DFT results

Formula, Symmetry, Theory, Result
Gd2CoAl4Sn2, I4/mmm, MACE-MPA-0 (machine-learned potential), unit cell volume 372.6 Å³; number of formula units Z 2
Cs₃Sc₂HfTe₆, C2/m, r2SCAN+rVV10, unit-cell volume 834.2 Å³; number of formula units Z 2
Ca₂CdZnS₄, Pmm2, DFT-r2SCAN, conventional cell volume 211.9 Å³; number of formula units Z 1
Sr3Al3Ge2, Cmcm, DFT-r2SCAN, unit cell volume 873.6 Å³; number of atoms in the cell 32; volume per atom 27.30 Å³
Dy2ZrS5, Pnma, DFT-HSE06, volume of the unit cell (Z = 4) 644.2 Å³
rhodium vanadate (RhVO₄), Cmm2, DFT-r2SCAN, unit cell volume 122.6 Å³; number of atoms in the cell 12
CdAl₂Te₄, Pmn2₁, r2SCAN+rVV10, conventional cell volume 450.7 Å³; number of formula units Z 2; volume per atom 32.19 Å³
VPt2Si3, Pmc21, PET-OMat-S (machine-learned potential), cell volume V 174.5 Å³; number of atoms in the cell 12
ZrMn₆Pb₂Sn₂P₂, P6/mmm, DFT-r2SCAN, unit-cell volume (Z = 1) 250.0 Å³
D022-TiGa₃, -, rev-vdW-DF2, unit cell volume 124.8 Å³; number of formula units Z 2
Sr₄SeS₃, Cmmm, DFT-r2SCAN, conventional cell volume 454.4 Å³; number of atoms in the cell 16
In₆NAs₅, P3m1, GFN1-xTB (tight binding), volume of the conventional unit cell (Z = 1) 309.2 Å³